## amorphous Si$_{0.506}$C$_{0.494}$:H (17 at.% H, ρ = 1.916 g/cm³)
r2SCAN+rVV10 results
remark: a learned potential made the glass
amorphous limit of thermal conductivity (Cahill–Pohl) at room temperature: 1.3 W/m-K
Cahill-Pohl minimum thermal conductivity at high temperature: 1.7 W/m-K
compressional wave velocity: 8.20 km/s
transverse acoustic velocity: 5.19 km/s